{"compound": "orthorhombic Ca4MgTe5", "space_group": "Immm", "method": "SevenNet-l3i5+D3(BJ) (machine-learned potential)", "bulk modulus [GPa]": 42}
{"compound": "hexagonal Sc3CoAl3Ge2", "space_group": "P-62m", "method": "r²SCAN", "bulk modulus [GPa]": 110}
{"compound": "monoclinic La3B2N5", "space_group": "P21/c", "method": "r²SCAN", "bulk modulus [GPa]": 131}
{"compound": "tetragonal Sr2MnO3Cl", "space_group": "P4/nmm", "method": "r2SCAN+U", "bulk modulus [GPa]": 68}
{"compound": "tetragonal Mn2Fe3B2", "space_group": "I41/amd", "method": "r²SCAN", "bulk modulus [GPa]": 187}
{"compound": "NaMgF3", "space_group": "Pnma", "method": "HSEsol", "bulk modulus [GPa]": 78, "measured": "bulk modulus = 75.7 GPa (orthorhombic perovskite, 298 K, adiabatic, isotropic average)"}
{"compound": "hexagonal Ca2PtAl3", "space_group": "P63/mmc", "method": "r²SCAN", "bulk modulus [GPa]": 82}
{"compound": "rhombohedral cesium hexafluoroiodate(V)", "space_group": "R-3m", "method": "GGA-PBEsol", "bulk modulus [GPa]": 12}
{"compound": "Pt6GaSn", "space_group": "I-42m", "method": "r²SCAN", "bulk modulus [GPa]": 220}
{"compound": "HfMo5Ga2", "space_group": "P-4m2", "method": "HSE", "bulk modulus [GPa]": 221}
{"compound": "tetragonal KPt2Zn4", "space_group": "P4/mmm", "method": "r²SCAN", "bulk modulus [GPa]": 42}
{"compound": "Li4Ru6Ga2Al5", "space_group": "I4/mmm", "method": "r2SCAN+rVV10", "bulk modulus [GPa]": 65}
{"compound": "hexagonal Ti5In", "space_group": "P-62m", "method": "GGA-PBEsol", "bulk modulus [GPa]": 119}
{"compound": "Sc7Mg2", "space_group": "P-31m", "method": "r²SCAN", "bulk modulus [GPa]": 52}
{"compound": "orthorhombic CoSeS", "space_group": "Pmn21", "method": "r²SCAN", "bulk modulus [GPa]": 109}
{"compound": "tetragonal Ti2Ru4NiAl3", "space_group": "P4mm", "method": "GGA-PBEsol", "bulk modulus [GPa]": 213}